Computed values

- ZrTiO4 (P1): DFT-r2SCAN (remark: signs depend on the cell's orientation) EO coefficient r42 -0.39 pm/V, EO coefficient r52 0.25 pm/V, EO coefficient r51 0.24 pm/V, EO coefficient r21 -0.22 pm/V, EO coefficient r63 -0.12 pm/V, EO coefficient r11 -0.01 pm/V